r2SCAN meta-GGA gives post-perovskite MgSiO3 (600 K) a phonon thermal conductivity in the a direction inside one 100 nm grain of 12 W m-1 K-1, a lattice thermal conductivity κ_L of an individual 100 nm crystallite along the b axis of 3.8 W m-1 K-1 and a c-axis κ_ph within one 100 nm crystallite of 7.8 W m-1 K-1.
r2SCAN meta-GGA gives BiScTeO6 in P-31c, trigonal (300 K) a phonon thermal conductivity in the a direction inside one 100 nm grain of 2.9 W m-1 K-1, a lattice thermal conductivity κ_L of an individual 100 nm crystallite along the b axis of 2.9 W m-1 K-1 and a c-axis κ_ph within one 100 nm crystallite of 2.7 W m-1 K-1.
r2SCAN meta-GGA gives Sr3P14 in P2_1/c, monoclinic (300 K) a phonon thermal conductivity in the a direction inside one 100 nm grain of 0.64 W m-1 K-1, a lattice thermal conductivity κ_L of an individual 100 nm crystallite along the b axis of 0.41 W m-1 K-1 and a c-axis κ_ph within one 100 nm crystallite of 0.50 W m-1 K-1.
r2SCAN meta-GGA gives InRuO4 in P2_1/c, monoclinic (600 K) a phonon thermal conductivity in the a direction inside one 100 nm grain of 4.0 W m-1 K-1, a lattice thermal conductivity κ_L of an individual 100 nm crystallite along the b axis of 3.8 W m-1 K-1 and a c-axis κ_ph within one 100 nm crystallite of 4.2 W m-1 K-1.